DFT results

Task: estimate the r2SCAN result for ZrAgKF6 (P312, no. 149).
Answer: enthalpy of formation -3.19 eV atom⁻¹

Task: estimate the r2SCAN result for AlTa4C2S (P-6m2, no. 187).
Answer: average atomic basin volume of tantalum from Bader analysis 13.6 Å³, average atomic basin volume of aluminum from Bader analysis 17.5 Å³, average atomic basin volume of carbon from Bader analysis 11.1 Å³ and average atomic basin volume of sulfur from Bader analysis 17.6 Å³

Q: What does r2SCAN give for the (0001) surface of NaPd3Tl5 (P6/mmm)?
A: The surface formation energy is 0.25 J m⁻².

Task: estimate the r2SCAN result for Ca2PdNbO6 (P21/m).
Answer: rigidity modulus 72.2 GPa, elastic modulus (E) 188 GPa, Poisson's ratio σ 0.30, ρ_calc 5.16 g/cm3, bulk modulus B 156 GPa and universal anisotropy 0.27

Q: What does r2SCAN give for MoGaScO6 (P42nm, no. 102)?
A: The electronic dielectric constant is 5.68, the ionic contribution to the dielectric constant is 36.1, the refractive index (RI) is 2.38, the birefringence magnitude is 0.078, the reflectance in the transparent region below the gap is 0.167 and the α_el is 14.4 Å³ per formula unit.

Task: estimate the PET-OMat-S (machine-learned potential) result for Pd4PtAg4 (I4/mmm).
Answer: lowest zone-centre optic mode frequency (negative when imaginary) 95.29 cm-1

Task: estimate the r2SCAN+rVV10 result for Bi2TlCl7 (P-1, no. 2).
Answer: stiffness matrix element C24 -0.9 GPa, stiffness matrix element C25 -1.6 GPa, stiffness matrix element C26 -0.1 GPa, stiffness matrix element C34 1.7 GPa, stiffness matrix element C35 4.2 GPa and stiffness matrix element C36 0.1 GPa

Task: estimate the r2SCAN+rVV10 result for IrN2O7 (P21, no. 4).
Answer: enthalpy of formation -0.41 eV atom⁻¹

Task: estimate the r2SCAN result for Ir3ZrB4(11-20) (P63/m, no. 176) (terminated by Zr2B2 over B and, on the other side, terminated by B over Ir).
Answer: mean specific surface energy 2.49 J m⁻² and average isotropic surface stress (positive = tensile) 3.4 N/m

Q: What does r2SCAN+rVV10 give for GdCsTeS (P-6m2, no. 187)?
A: The effective mass of conduction electrons within the a–b plane is 0.53 m0 and the electron effective mass along c is 0.85 m0.

Q: What does r2SCAN give for Al4MnBa (Pmma, no. 51)?
A: The number of electrons in occupied 5p states per Ba atom is 5.9, the DOS-weighted average of E − E_F over occupied Ba 5p states is -13.77 eV, the number of electrons in occupied 3d states per Mn atom is 5.9, the DOS-weighted average of E − E_F over occupied Mn 3d states is -2.58 eV, the number of electrons in occupied 3p states per Al atom is 2.4 and the DOS-weighted average of E − E_F over occupied Al 3p states is -3.12 eV.

Task: estimate the r2SCAN result for CoN (F-43m).
Answer: Im ε_inter at ħω = 0.5 eV 72, Im ε_inter at ħω = 0.75 eV 51, Im ε_inter at ħω = 1 eV 40, Im ε_inter at ħω = 1.25 eV 46, Im ε_inter at ħω = 1.5 eV 46 and Im ε_inter at ħω = 2 eV 24

Q: What does r2SCAN give for a dilute Ba impurity in Ni3CoSi8 (Pm-3m, no. 221) (remark: it replaces Si)?
A: The enthalpy of solution at saturation is 7.37 eV and the relaxation volume ΔV_rel is 29.3 Å³ per solute atom.

Task: estimate the r2SCAN+rVV10 result for AuPd2Ba6 (C2/m, no. 12).
Answer: stiffness matrix element C44 5.3 GPa, stiffness matrix element C55 6.3 GPa, stiffness matrix element C66 7.7 GPa, stiffness matrix element C15 2.6 GPa, stiffness matrix element C25 1.4 GPa and stiffness matrix element C35 4.2 GPa

Task: estimate the r2SCAN+rVV10 with HSE06 band edges result for BaSnO3(100) [Pm-3m]/Al2O3(100) [C2/m].
Answer: valence band step from Al2O3 to BaSnO3 0.363 eV and conduction band step from Al2O3 to BaSnO3 -3.69 eV

Task: estimate the BLYP result for Al4NiPtIr2(1 1 0) (P4mm, no. 99) (t_film = 10.4 Å).
Answer: work function φ 4.33 eV